Computed values

At the r2SCAN+rVV10 level, Y8ZnAs3Te4 (space group R-3m) shows a R(450 nm) of 32 %, a R(550 nm) of 26 %, a R(633 nm) of 23 % and a R(650 nm) of 24 %.